Calculated properties

formula  symmetry  method  magnetic moment per formula unit [μB]
K2Pt  I4/mcm  r²SCAN+rVV10  0.25